Formula & Space group & Functional & Result \\
\hline
BiSr$_2$SbO$_6$ & R$\bar{3}$ & HISS & theoretical smallest valence-to-conduction band gap at the same k-point 4.890 eV \\
Cr$_2$ScK$_3$Se$_6$ & C2/m & r2SCAN meta-GGA & centroid of the occupied Se 4p PDOS (E$_{VBM}$ = 0) -2.26 eV \\